Rb₂Tl₂ZnF₆ (space group C2/m, #12) was studied in r2SCAN, where its unit-cell volume (Z = 2) equals 460.2 Å³.
Within MACE-MPA-0 (machine-learned potential), Hf₄C₃N (space group Cmmm, #65) is found to have a unit-cell volume (16 atoms) of 196.1 Å³.
Within PET-OMat-S (machine-learned potential), HfTiSi (space group P4/nmm, #129) is found to have a unit-cell volume of 103.6 Å³, a number of formula units Z of 2 and a volume per atom of 17.27 Å³.
Within r²SCAN+U, Sr₂SnMoO₆ (space group P2₁/c, #14) is found to have a unit-cell volume of 262.2 Å³, a number of formula units Z of 2 and a volume per atom of 13.11 Å³.
Within rVV10, Sr2Mg2PdPtSi4 (space group C222) is found to have a unit-cell volume of 401.5 Å³, a number of atoms in the cell of 20 and a volume per atom of 20.08 Å³.
Within RPBE, Ba₂ZnSi₂O₇ (space group C2/c, #15) is found to have a unit-cell volume (48 atoms) of 764.6 Å³ and a volume per atom of 15.93 Å³.
Cd₄ZnTe₅ (space group Imm2, #44) was studied in PET-MAD-S 1.6 (machine-learned potential), where its unit-cell volume equals 675.1 Å³ and its number of formula units Z equals 2.
Within r²SCAN+D3(BJ), Ag₂Bi₂O₂SSe (space group P4mm, #99) is found to have a unit-cell volume of 145.0 Å³, a number of atoms in the cell of 8 and a volume per atom of 18.13 Å³.
BaMgS₂ (space group Pnma, #62) was studied in HSE06, where its unit-cell volume (16 atoms) equals 420.5 Å³.
CaCeV₂O₈ (space group I-4m2, #119) was studied in r²SCAN+rVV10, where its unit-cell volume (24 atoms) equals 325.7 Å³.
TiAg₅Hg (space group P4mm, #99) was studied in r2SCAN, where its unit-cell volume (Z = 10) equals 1238 Å³.
UBiTe (space group P4/nmm, #129) was studied in r2SCAN, where its unit-cell volume (6 atoms) equals 186.9 Å³.